DFT results

C36H34N4O4 in P-1 by r2SCAN+rVV10 → energy above hull 173 meV/atom, cohesive energy 5.10 eV/atom, density 1.40 g/cm³
Mn2GaV2Se8 in Imm2 by DFT-r2SCAN → magnetic moment 0.85 μB/atom
diamond cubic Si in Fd-3m, Sb on Si's site next to interstitial Si by DFT-r2SCAN → binding energy (positive if they attract) (Sb_Si(+1) + Si_i(+2) → Sb_Si–Si_i(+3)) -0.71 eV, binding energy (positive if they attract) (Sb_Si(+1) + Si_i(+1) → Sb_Si–Si_i(+2)) -0.26 eV, binding energy (positive if they attract) (Sb_Si(+1) + Si_i(-1) → Sb_Si–Si_i(0)) 0.22 eV
Hf3Zr4TiN8 in R-3m, Se substituting for N (next to 3 Hf and 3 Zr), 1 in 16 by OFR2 (remark: doubtful: it includes the strain energy of another functional's geometry) → substitution energy 5.13 eV
Zr2Ni2Ag (100) surface in P4/mbm, film 10.5 angstroms in thickness by DFT-HSE06 → density of states within about 0.2 eV of the Fermi level 0.502 states/eV per atom
zinc rhodium oxide spinel (111) surface by r2SCAN+rVV10 → surface ionization energy 4.22 eV
NaCa3AlAs2Se2 in P2/m by r2SCAN+rVV10 → calculated least direct gap 1.33 eV
Gd2WO6 in P2_12_12_1, at 600 kelvin by DFT-r2SCAN → lattice thermal conductivity 1.8 W/(m K), isotopically pure lattice thermal conductivity 1.9 W/(m K), lattice thermal conductivity in 100 nm grains 1.5 W/(m K), lattice thermal diffusivity 0.65 mm²/s, isochoric heat capacity 2.86 MJ/(m³ K), heat capacity weighted anharmonic linewidth percent of frequency 5.3
ZnMoF6, Fe substituting for Mo in a sheet, 1 in 4 by r2SCAN+rVV10 → net spin moment of the cell 10 μB, largest spin moment on one atom 4.178 μB
Ba2CeTaO6 in C2/m by r2SCAN+U → sizes of spin moments (with spin-orbit coupling, Ce) 0.92 μB, net spin moment (with spin-orbit coupling) 0.99 μB per formula unit
LaBi3Cr4O12 in Pm by r2SCAN+U → electrons per atom (filled shells, La 5d) 1.2, band centre from the valence band top (filled shells, La 5d) -3.84 eV, electrons per atom (filled shells, La 4f) 0.2, band centre from the valence band top (filled shells, La 4f) -2.73 eV, electrons per atom (filled shells, Bi 6s) 1.8, band centre from the valence band top (filled shells, Bi 6s) -8.91 eV
Cu2SiO3 in C2 by DFT-r2SCAN → formation energy -1.73 eV/atom
ordered In0.5Al0.5Cl3 in C2 by r2SCAN + SOC → r2SCAN gap with the coupling 4.38 eV
Ca4Au5Ge3 in Cm by DFT-r2SCAN → formation energy -0.78 eV/atom
largely disordered Hf3Ba electrode on a-ZrO2, with 7 interfacial O atoms per nm² by r2SCAN with HSE06 band edges (remark: a learned potential made the glass; doubtful) → hole barrier 4.362 eV
In2O3(11−20) (corundum structure)/Ni(111) interface by r2SCAN+rVV10 (remark: this method failed a lab check: a work of adhesion's change between two substrates) → work of separation 1.84 J/m², work of adhesion (at most twice the metal's surface energy) 1.84 J/m², contact angle 105 degrees